MnNi15Ge4 (manganese nickel germanide) (P4/mmm, No. 123) by r2SCAN → net magnetic moment μ 0.37 Bohr magnetons per atom